Computed values

Q: What does hybrid DFT (HSE06) give for an oxygen–aluminum divacancy (v(O)–v(Al)) in rhombohedral LaAlO3 (remark: the host may rearrange around v_Al–v_O(+3); the host may rearrange around v_Al(+1); a level of v_Al–v_O may be missing)?
A: The complex binding energy (v(Al)• + v(O)•• → (v(Al)–v(O))•••, positive if bound) is 1.40 eV.

Task: estimate the DFT (r2SCAN) result for Sc3Ga2Al [Cmmm].
Answer: real part of the dielectric function at 633 nm -2.0 and imaginary part of the dielectric function at 633 nm 29

Q: What does DFT (r2SCAN) give for rhombohedral Au2GeSb [R-3m, #166]?
A: The Sb quadrupolar coupling constant CQ (absolute value) is 42.5 MHz and the highest-frequency Sb NQR line is 12.8 MHz.

Q: What does r2SCAN with HSE06 band edges give for interstitial O in n = 2 Ruddlesden–Popper Sr3Ti2O7 (in the growth that favours it most)?
A: The defect formation energy of the +1 charge state for EF at the valence band edge is 1.00 eV, the defect formation energy of the 0 charge state for EF at the valence band edge is 1.83 eV, the defect formation energy of the -1 charge state for EF at the valence band edge is 4.43 eV and the defect formation energy of the -2 charge state for EF at the valence band edge is 6.49 eV.